| compound | space group | functional | remark | result |
|---|---|---|---|---|
| FeCdO2 | #98 | PET-OMat-S (machine-learned potential) | - | conventional cell volume (16 atoms) 233.0 Å³ |
| Ni3Ti3Ge2Si | #174 | DFT (PBEsol) | - | unit cell volume (Z = 1) 119.7 Å³; volume per atom 13.30 Å³ |
| Ag3Mg8Ba3 | #71 | r2SCAN meta-GGA | - | unit cell volume (28 atoms) 820.7 Å³; volume per atom 29.31 Å³ |
| CsVO2 | P4/mmm | MACE-MPA-0 (machine-learned potential) | not the ground state | unit cell volume (Z = 1) 75.13 Å³ |
| ordered MoS1.25Se0.75 | #6 | PBE+D3(BJ) | - | conventional cell volume 219.2 Å³; number of atoms in the cell 12; volume per atom 18.26 Å³ |
| TaP | #187 | r2SCAN meta-GGA | - | volume of the unit cell 31.70 Å³; number of formula units Z 1; volume per atom 15.85 Å³ |
| HgGe6SiSb2 | #119 | r2SCAN meta-GGA | - | unit cell volume 518.6 Å³; number of atoms in the cell 20 |
| Mo2N | #59 | HSEsol | - | volume of the unit cell (Z = 2) 69.06 Å³ |